Compound & Symmetry & Functional & Result \\
\hline
Bi2Sb2TeSe5 & P21/m & r2SCAN+rVV10 & shear modulus 12 GPa; Young's modulus 33 GPa \\
Tc2VTi & No. 225 & DFT (r2SCAN) & shear modulus 100 GPa; Young's modulus 264 GPa \\
Sn5Pd2La4 & No. 12 & DFT (r2SCAN) & shear modulus 33.6 GPa; Young's modulus 86.4 GPa; Poisson ratio 0.29; density 7.47 g/cm³; hydrostatic bulk modulus 67.5 GPa; universal anisotropy index 0.37 \\
SrGe2As2 & No. 105 & r2SCAN+rVV10 & shear modulus 29.7 GPa; Young's modulus 75.2 GPa; Poisson ratio 0.27; density 5.08 g/cm³; hydrostatic bulk modulus 53.5 GPa; universal anisotropy index 0.96 \\
C8H10FN3O5 & No. 4 & r2SCAN+rVV10 & shear modulus 8.5 GPa; Young's modulus 22.1 GPa; Poisson ratio 0.30; density 1.74 g/cm³; hydrostatic bulk modulus 16.3 GPa; universal anisotropy index 2.6 \\
BeLa2BaO5 & No. 14 & DFT (r2SCAN) & shear modulus 58.7 GPa; Young's modulus 152 GPa; Poisson ratio 0.29; density 6.60 g/cm³; hydrostatic bulk modulus 118 GPa; universal anisotropy index 0.22 \\
NbTi2Si & No. 63 & DFT (r2SCAN) & shear modulus 76.9 GPa; Young's modulus 198 GPa; Poisson ratio 0.29; density 5.52 g/cm³; hydrostatic bulk modulus 156 GPa; universal anisotropy index 0.17 \\
MoW3S8 & No. 187 & r2SCAN+rVV10 & shear modulus 42 GPa; Young's modulus 103 GPa \\
Fe2LuGeC & No. 63 & DFT (r2SCAN) & shear modulus 77 GPa; Young's modulus 195 GPa \\
Ti3CO3 & No. 11 & DFT (r2SCAN) & shear modulus 113 GPa; Young's modulus 278 GPa; Poisson ratio 0.22; density 4.54 g/cm³; hydrostatic bulk modulus 156 GPa; universal anisotropy index 0.72 \\
Sc2TiRh5B2 & P4/mbm & DFT (r2SCAN) & shear modulus 107 GPa; Young's modulus 274 GPa; Poisson ratio 0.29; density 8.36 g/cm³; hydrostatic bulk modulus 215 GPa; universal anisotropy index 0.03 \\
W2CrNaO8 & No. 13 & r2SCAN+U & shear modulus 54.1 GPa; Young's modulus 138 GPa; Poisson ratio 0.28; density 6.81 g/cm³; hydrostatic bulk modulus 102 GPa; universal anisotropy index 1.0 \\
HfZrBiP & P-6m2 & DFT (r2SCAN) & shear modulus 68.5 GPa; Young's modulus 172 GPa; Poisson ratio 0.25; density 9.78 g/cm³; hydrostatic bulk modulus 116 GPa; universal anisotropy index 0.60 \\
GaZn2SrSi & No. 107 & DFT (r2SCAN) & shear modulus 52.1 GPa; Young's modulus 124 GPa; Poisson ratio 0.19; density 5.40 g/cm³; hydrostatic bulk modulus 66.8 GPa; universal anisotropy index 0.11 \\
InZn4Pd3La2 & No. 115 & DFT (r2SCAN) & shear modulus 17.6 GPa; Young's modulus 49.7 GPa; Poisson ratio 0.41; density 8.05 g/cm³; hydrostatic bulk modulus 90.0 GPa; universal anisotropy index 1.1 \\
SnIn3RhBa & No. 51 & DFT (r2SCAN) & shear modulus 24.4 GPa; Young's modulus 62.6 GPa; Poisson ratio 0.28; density 7.47 g/cm³; hydrostatic bulk modulus 45.7 GPa; universal anisotropy index 0.96 \\